DFT results

Mg<sub>3</sub>B<sub>6</sub>C<sub>8</sub> [C2/c] was studied in r²SCAN, where its bulk modulus equals 153 GPa.
Ir<sub>9</sub>Sc<sub>2</sub>Y [R-3m] was studied in r²SCAN, where its states at Fermi level with spin-orbit coupling equals 0.98 per eV per atom and its cohesive energy with spin-orbit coupling equals 6.41 eV/atom.